Simulation summary

Calculations on Va_Ti in N2 Sr1 Ti1 (space group P4/nmm) with r2SCAN with HSE06 band edges yield a (3-/4-) level relative to the valence band maximum of 1.90 eV and a (3-/4-) level's depth below the conduction band minimum of 0.05 eV. With r2SCAN+rVV10, we obtain for As1 F3 Ge3 O4 (space group R3) a me* of 1.17 m_e. Calculations on As2 Mn1 Ti1 (space group P-3m1) with r²SCAN yield a formation enthalpy of -0.78 eV/atom. With rMS-RPBEl, we obtain for Co1 Ni4 Pd2 Pt1 (space group P4/mmm) a density of states within about 0.2 eV of the Fermi energy of 1.069 states/eV per atom, a spin polarisation near the Fermi level of -66.43 % and a maximum atom-resolved spin moment of 2.057 μ_B. With r²SCAN, we obtain for Cu1 P1 S1 (space group Pnma) an orbital-resolved DOS at EF for Cu 3d (eV⁻¹ per Cu atom) of 0.012, an orbital-resolved DOS at EF for P 3p (eV⁻¹ per P atom) of 0.051 and an orbital-resolved DOS at EF for S 3p (eV⁻¹ per S atom) of 0.018. Calculations on Ag1 Hg1 O8 S2 (space group C2/m) with r²SCAN yield an energy above hull (E_hull) of 21 meV/atom, a cohesive energy of 3.72 eV/atom, a ρ_calc of 5.18 g cm⁻³ and a DFT+SOC formation energy of -1.049 eV/atom. With r²SCAN, we obtain for Pd2 Sn1 Sr1 (space group R-3m) an electric field gradient Vzz at Sr of -7.41 ×10²¹ V/m², a ηQ(Sr) of 0.00, a magnitude of the Sr quadrupole coupling constant of 54.6 MHz, a highest NQR transition frequency for Sr of 9.10 MHz, an electric field gradient Vzz at Pd of 9.34 ×10²¹ V/m² and a ηQ(Pd) of 0.00. With r²SCAN, we obtain for Hf5Ga3 on top of GaN(0001) a γ_int of 0.25 J/m2. With HSE, we obtain for Au substituting for Ag in AgGa6Sn (space group P4/mmm) (1 in 4) a density of states within about 0.4 eV of the Fermi energy of 0.322 states/eV per atom. With DFT-LDA, we obtain for Pd3InSn2 (space group P-6m2) (at 1 GPa) a density of states within about 0.2 eV of the Fermi energy of 0.488 states/eV per atom. With r2SCAN+rVV10, we obtain for Ba2 Bi2 Mg1 (space group Cmc21) (remark: without LO-TO splitting) a highest-frequency Γ mode without LO–TO splitting of 219 cm^-1. Calculations on B1 C4 Na1 O8 (100) (space group Cmcm) (O termination above O and C) with r²SCAN yield a position of filled surface states above the valence band edge of 0.16 eV and a direction-averaged surface stress (tensile positive) of 0.0 N/m. Calculations on Bi1 In3 (space group I4/mmm) with r2SCAN+rVV10 yield an ε1 at 633 nm of -31 and an ε2 at 633 nm of 25. Calculations on YPt2GaGe (space group P4/nmm) with r²SCAN yield an interband ε2 at 3 eV of 9.9 and an interband ε2 at 5 eV of 7.7. With PET-OMat-S (machine-learned potential), we obtain for ordered Ta0.25Nb0.75N (space group C2/m) a bulk modulus B of 331 GPa. Calculations on HfZrNiSi2 (space group C2/m) with r²SCAN yield an elastic stiffness C11 of 263 GPa, an elastic stiffness C12 of 136 GPa, an elastic stiffness C13 of 117 GPa, an elastic stiffness C22 of 260 GPa, an elastic stiffness C23 of 114 GPa and an elastic stiffness C33 of 271 GPa.